First-principles data

* gamma-Ge₃N₄ in Fd3̄m, P_N, in equilibrium with the phases into which the crystal would decompose: r²SCAN with HSE06 band edges (remark: further charges may be stable) charge-state +2 formation energy (EF at the VB maximum) 2.98 eV, charge-state +1 formation energy (EF at the VB maximum) 3.81 eV, charge-state 0 formation energy (EF at the VB maximum) 5.00 eV, charge-state -1 formation energy (EF at the VB maximum) 8.50 eV
* NdSF in P4/nmm, O_F, in the growth that favours it most: r²SCAN with HSE06 band edges charge-state -1 formation energy (EF at the VB maximum) 1.32 eV
* ordered BeSn₀.₅Si₀.₅As₂ in I4̄, C_As, in the growth that favours it most: r²SCAN with HSE06 band edges charge-state 0 formation energy (EF at the VB maximum) 2.71 eV, charge-state -1 formation energy (EF at the VB maximum) 2.74 eV
* TbSF in P4/nmm, V_Tb, in the growth that favours it most: r²SCAN with HSE06 band edges (remark: further charges may be stable) charge-state +1 formation energy (EF at the VB maximum) 2.02 eV, charge-state -1 formation energy (EF at the VB maximum) 3.87 eV, charge-state -2 formation energy (EF at the VB maximum) 4.87 eV, charge-state -3 formation energy (EF at the VB maximum) 6.03 eV
* InS in R3m, interstitial H, in the growth that favours it most: r²SCAN+rVV10 with HSE06 band edges charge-state +1 formation energy (EF at the VB maximum) 0.62 eV, charge-state 0 formation energy (EF at the VB maximum) 2.20 eV, charge-state -1 formation energy (EF at the VB maximum) 2.90 eV
* Ag2Ga2Te3Se in C2, Ga vacancy, in the growth that favours it most: r²SCAN+rVV10 with HSE06 band edges (remark: further charges may be stable) charge-state -1 formation energy (EF at the VB maximum) 2.42 eV, charge-state -2 formation energy (EF at the VB maximum) 2.79 eV, charge-state -3 formation energy (EF at the VB maximum) 3.53 eV
* schafarzikite-type MgSb₂O₄, Sbᵢ, in the growth that favours it most: r²SCAN with HSE06 band edges (remark: further charges may be stable) charge-state +3 formation energy (EF at the VB maximum) -1.42 eV, charge-state +2 formation energy (EF at the VB maximum) 0.31 eV, charge-state +1 formation energy (EF at the VB maximum) 2.11 eV, charge-state 0 formation energy (EF at the VB maximum) 4.29 eV, charge-state -1 formation energy (EF at the VB maximum) 6.94 eV
* BiSe₂ in C2/m, Cl_Se, site 4i at 0.31 0 0.38, in the growth that favours it most: r²SCAN+rVV10 with HSE06 band edges charge-state +1 formation energy (EF at the VB maximum) -0.24 eV, charge-state 0 formation energy (EF at the VB maximum) 0.54 eV